r2SCAN+rVV10 run on amorphous Ti59Al18Zr18Si5 oxide (remark: a learned potential made the glass) finished: clamped-ion relative permittivity = 4.62, zero-frequency dielectric constant = 20.8